## Nd₆₃Hf (space group Fm3̄m, No. 225)
r2SCAN results
remark: 4f moments left out
magnetic moment: 0.00 μB/formula unit

## USe₂Cl₂ (space group C2/m, No. 12)
r2SCAN+rVV10 results
magnetic moment: 0.00 μB/formula unit

## Fe₂ICl₆ (space group C2/c, No. 15)
r2SCAN+U+rVV10 results
magnetic moment: 0.00 μB/formula unit

## CuGePSe (space group Pca2₁, No. 29)
r2SCAN+rVV10 results
magnetic moment: 0.00 μB/formula unit

## Co2Ni7H (space group P-31m)
r2SCAN results
magnetic moment: 8.43 μB/formula unit

## La3Ga2O2Br (space group I-4m2)
r2SCAN+rVV10 results
remark: the magnetic order is undecided
magnetic moment: 0.33 μB/formula unit

## BaSrRu₂O₆ (space group I4̄2m, No. 121)
HSE06 results
remark: another spin order may be lower
magnetic moment: 4.0 μB/formula unit

## RuVO4 (space group I41md)
r2SCAN results
remark: the magnetic order is undecided
magnetic moment: 1.00 μB/formula unit

## LuAuSe₂ (space group Pnma, No. 62)
r2SCAN+rVV10 results
magnetic moment: 0.00 μB/formula unit

## LiOs2 (space group P-3m1)
r2SCAN results
magnetic moment: 0.00 μB/formula unit

## Ag₂CdGeO₄ (space group I4̄, No. 82)
r2SCAN results
magnetic moment: 0.00 μB/formula unit

## Mg₅Ga₃ (space group P6₃/mcm, No. 193)
r2SCAN results
magnetic moment: 0.00 μB/formula unit

## HfSnO3 (space group R3m)
r2SCAN results
magnetic moment: 0.00 μB/formula unit

## Mn₁₆Rh₁₅GaSi₁₆ (space group Cm, No. 8)
r2SCAN results
magnetic moment: 59.99 μB/formula unit

## CoRh (space group P4/mmm)
PBE results
magnetic moment: 1.84 μB/formula unit

## CuZn₂ScS₄ (space group I4̄2m, No. 121)
HSE06 results
magnetic moment: 0.00 μB/formula unit

## Ba₃NiO₄ (space group R3̄c, No. 167)
PBE results
magnetic moment: 2.0 μB/formula unit

## GaSb₂Te (space group P4/mmm, No. 123)
r2SCAN+rVV10 results
magnetic moment: 0.00 μB/formula unit

## La₅S₈I₁₅ (space group Cm, No. 8)
r2SCAN results
magnetic moment: 0.00 μB/formula unit

## K₂GeTeO₆ (space group R3, No. 146)
r2SCAN+rVV10 results
magnetic moment: 0.00 μB/formula unit

## Ba₃I₅Cl (space group P2/m, No. 10)
PBE results
magnetic moment: 0.00 μB/formula unit

## cerium hexaboride (CeB₆) (space group Pm3̄m, No. 221)
r2SCAN+rVV10 results
remark: in its own antiferromagnetic order
magnetic moment: 0.00 μB/formula unit

## MnPdO₄ (space group P1̄, No. 2)
r2SCAN results
magnetic moment: 0.00 μB/formula unit

## Li₃Cu₄O₈ (space group P1̄, No. 2)
r2SCAN results
remark: the magnetic order is undecided
magnetic moment: 1.00 μB/formula unit

## PaZrIr₆ (space group P4/mmm, No. 123)
r2SCAN results
magnetic moment: 0.00 μB/formula unit

## Pd3Pt12Cu (space group P4/mmm)
r2SCAN results
magnetic moment: 1.82 μB/formula unit

## ScZrRuCo (space group P4mm, No. 99)
HSE06 results
remark: doubtful
magnetic moment: 0.39 μB/formula unit

## MoPt2-type VPt₂
optB88-vdW results
magnetic moment: 0.00 μB/formula unit

## PtCo₅ (space group P6̄2m, No. 189)
HSE06 results
magnetic moment: 10.08 μB/formula unit

## TlNb2VO8 (space group C2/c)
r2SCAN results
magnetic moment: 0.00 μB/formula unit

## Ca2TiCrO6 (space group P4/mmm)
LDA results
remark: another spin order may be lower
magnetic moment: 1.95 μB/formula unit

## RbCrCl3 (space group Imma)
r2SCAN+U+rVV10 results
magnetic moment: 0.00 μB/formula unit